r²SCAN + SOC run on Ba(PF6)F (space group P-1), holes finished: maximum power factor per unit relaxation time (PF/τ) at 300 K = 12 ×10¹⁰ W/(m K² s), maximum power factor per unit relaxation time (PF/τ) at 600 K = 14 ×10¹⁰ W/(m K² s), maximum power factor per unit relaxation time (PF/τ) at 900 K = 15 ×10¹⁰ W/(m K² s)
r²SCAN+U and HSE06 run on CrGeMoO6 (space group P4_2nm) (remark: signs depend on the cell's orientation) finished: piezoelectric polarisation per unit strain, e15 = 0.36 C/m2, piezoelectric polarisation per unit strain, e31 = 0.16 C/m2, piezoelectric polarisation per unit strain, e33 = -0.34 C/m2
r²SCAN+U run on AuO (space group Pbam) finished: mean atomic volume = 17 Å³/atom
r²SCAN with hybrid band edges run on amorphous Al0.7Y0.3O1.5 on GaN (remark: a learned potential made the glass) finished: valence-band offset (semiconductor minus the insulator) = 1.381 eV
the relaxation of a second structure type (r²SCAN) run on half-Heusler ZrNiPb finished: DFT energy gap difference (ZrBeSi-type minus starting phase) = -0.46 eV, volume difference of the ZrBeSi-type polymorph relative to the original structure = -6.5 %
GGA-PBEsol run on ordered Cd0.125Hg0.125Zn0.75Te (space group P3m1) finished: mean atomic volume = 29 Å³/atom
r²SCAN + SOC run on MgBeTe2 (space group I-42d), electrons finished: thermoelectric power (TEP) at 300 K with doping of 1e+18 per cubic centimetre = -371 uV/K, thermoelectric power (TEP) at 300 K with doping of 1e+19 per cubic centimetre = -184 uV/K, thermoelectric power (TEP) at 300 K with doping of 1e+20 per cubic centimetre = -56 uV/K
r²SCAN run on Cr4Al11 (space group P-1) finished: d(log moment)/d(log volume) = 2.29, hydrostatic bulk modulus = 97.8 GPa
r²SCAN+rVV10 run on TeSe3O (space group P1) finished: mean atomic volume = 27 Å³/atom
HSE06 + SOC run on Bi3AsTe6 (space group R3m), electrons finished: thermoelectric power (TEP) at 900 K with doping of 1e+20 per cubic centimetre = -108 uV/K
r²SCAN+rVV10 run on CsMgScSe3 (space group P2_1/m) finished: effective electron mass in the b direction = 0.43 m_e, electron effective mass along the a axis = 2.1 m_e, electron effective mass perpendicular to the ab plane = 15 m_e
r²SCAN run on Pd2Pt5Bi (space group Pbam) finished: resistivity × MFP, worst axis = 14.4 ×10⁻¹⁶ Ω m²
r²SCAN run on ZnTi0.375Ge0.625O3 (space group R-3), random alloy finished: average nearest-neighbor distance d(Ti–O) = 1.97 angstrom, average nearest-neighbor distance d(Ge–O) = 1.91 angstrom
r²SCAN+rVV10 run on Y6SbAs2Se3 (space group C2/m) finished: resistivity × MFP, worst axis = 27.0 ×10⁻¹⁶ Ω m²
r²SCAN with HSE06 band edges run on HfO2 (space group Pca21), Ir on Hf's site (remark: further charges may be stable) finished: N_unpaired (q = +3) = 2, N_unpaired (q = 0) = 1, N_unpaired (q = -1) = 0.00, N_unpaired (q = -3) = 0.00
r²SCAN+rVV10 run on GeS (space group Imm2) finished: formation energy = -0.2 eV per atom; vs measured: GeS (Pnma): formation enthalpy -69 kJ/mol (298 K)
r²SCAN+rVV10 run on Gd2BiI2 (space group P-3m1) finished: shear modulus μ = 13 GPa, Young's modulus E = 34 GPa
GGA-PBEsol run on ordered Ni2Sn0.5Si0.5O4 (space group F-43m) finished: mean atomic volume = 10 Å³/atom
G0W0@r²SCAN run on CaGe (space group Cmcm), start: r²SCAN finished: hot-electron lifetime at 2 eV (G0W0) = 4.0 fs, inelastic mean free path (IMFP) of 2 eV electrons from G₀W₀ = 1.8 nm, τ_h at 2 eV (G₀W₀) = 4.8 fs, inelastic scattering length of holes at 2 eV in the G0W0 approximation = 1.8 nm, inelastic mean free path (IMFP) of 5 eV electrons from G₀W₀ = 0.6 nm
r²SCAN run on CaRuO3(O2) (space group C2/m) finished: net spin moment = 0.0 μB/atom
r²SCAN run on Sc2IrGa (space group Fm-3m) finished: density of states at the Fermi level with spin-orbit coupling = 0.42 per eV per atom
r²SCAN run on Ti4TaMn (space group C2/m) (remark: metallic, and in good metals electrons carry most of the heat) finished: Pugh ratio (K/G) = 2.31, longitudinal sound velocity = 5.65 km/s, shear wave velocity = 2.96 km/s, average acoustic velocity = 3.31 km/s, Θ_D = 393 K, minimal lattice thermal conductivity (k_min) = 1.0 W/m-K
r²SCAN run on body-centered cubic Li finished: C11 = 14.3 GPa, C12 = 12.4 GPa, C44 = 11.1 GPa; vs measured: C11 13.1 GPa (single crystal, 300 K, adiabatic), C12 11.3 GPa (bcc, single crystal, 298 K, adiabatic), C44 10.8 GPa (single crystal)
HSE run on 2H-MoTe2 (space group P63/mmc), F on Te's site finished: ZPL of the conduction-band-to-defect transition (initial charge state +1) = 0.68 eV, reorganization energy for electron capture by the q = +1 defect = 0.31 eV, avg. phonon energy (e⁻ capture at q = +1) = 13 meV, Huang–Rhys factor (lower bound) for electron capture in the +1 charge state = 23.6, classical ΔE_b for nonradiative electron capture at charge +1 = 0.11 eV, vertical emission energy for radiative electron capture by the +1 state = 0.37 eV
r²SCAN run on V4Cr3Al (space group P4/mmm) finished: V 3d electron count per atom (filled states) = 3.9, barycentre of the filled part of the V 3d band referenced to the Fermi energy = -1.63 eV, Cr 3d electron count per atom (filled states) = 5.2, barycentre of the filled part of the Cr 3d band referenced to the Fermi energy = -1.67 eV, Al 3p electron count per atom (filled states) = 2.6, barycentre of the filled part of the Al 3p band referenced to the Fermi energy = -2.73 eV
r²SCAN+rVV10 run on K8HBr3Cl4 (space group R-3m) finished: formation energy = -1.9 eV per atom
r²SCAN's bands fitted to HSE06's (with spin-orbit coupling) run on beta-NaFeO2-type ZnGeN2 finished: HSE06+SOC band gap of the bands used = 3.25 eV
r²SCAN with HSE06 band edges run on MgO (space group Fm-3m), N on O's site, in the growth that favours it most finished: formation energy E_f of the defect with charge +2 for a Fermi level at the top of the valence band = 0.22 eV, formation energy E_f of the defect with charge -1 for a Fermi level at the top of the valence band = 4.46 eV
r²SCAN run on YSc5 (space group Cm) finished: resistivity × MFP, worst axis = 26.0 ×10⁻¹⁶ Ω m², current spin polarisation P = 22 %
LDA run on Y4CS3(100) (space group I4/mmm), 13.4 Å thick layer finished: work function Φ = 2.9 eV
r²SCAN+rVV10 run on MnTaTe2 (space group Cmce) finished: mean atomic volume = 24 Å³/atom
GGA-PBEsol run on Co3Pt4Ni2 (space group C2/m) finished: formation energy = -0.1 eV per atom